First-principles data

formula  symmetry  case  functional  result
cubic Mg2NiLi  Fm-3m  -  MACE-MPA-0 (machine-learned potential)  average volume per atom 16.1 Å3/atom
juangodoyite Na2Cu(CO3)2  -  temp. 300 K  r2SCAN meta-GGA  phononic part of the thermal conductivity 1.6 W/(m K); κ_lat without phonon-isotope scattering 1.6 W/(m K); lattice thermal conductivity at a grain size of 100 nm 1.4 W/(m K); lattice thermal diffusivity αL 0.67 mm²/s; CV 2.38 MJ/(m³ K)
monoclinic Tl3U2VS6  C2/m  -  r2SCAN meta-GGA  shortest V–S bond length 2.60 Å; shortest U–S bond length 2.74 Å; shortest Tl–S bond length 3.21 Å
monoclinic EuCu2Sn2(001) surface  C2/m  top layer Sn, then Cu  r2SCAN meta-GGA  shift of the outer Sn atoms toward the vacuum, relative to the slab midplane -0.23 Å